First-principles data

When ordered Ge₀.₂₅Si₀.₇₅ (space group No. 187) (-3% (0001) biaxial strain, out-of-plane dimension fixed) is calculated with DFT-LDA, the calculated smallest direct gap is 1.141 eV. When ordered Ta₀.₅Nb₀.₅Ir (space group No. 123) is calculated with r²SCAN, the unscreened plasma energy of free electrons is 7.38 eV, the least unscreened plasma energy over polarisations is 6.87 eV, the lowest plasmon is 13.56 eV, the sunlight absorbed by an opaque piece is 37 %, the daylight through a 10 nm film is 16 % and the width of hyperbolic range is 0.00 eV. When Ca2SnO4 (space group Pbam) (+3% biaxial strain in the (001) plane, other dimensions held) is calculated with GGA-PBEsol, the energy relative to the unstrained cell is 20.06 meV/atom and the mean in-plane stress, positive in tension is 7.714 GPa. When La incorporated on the Sr sublattice (La_{Sr}) in tristrontium tungstate (space group No. 14) (2a site, fractional coordinates 0, 0, 0, growth limit where the defect forms most readily) is calculated with r2SCAN with HSE06 band edges (remark: further charges may be stable), the formation energy with Fermi level at valence band top (charge +1) is -3.30 eV and the formation energy with Fermi level at valence band top (charge 0) is 0.20 eV.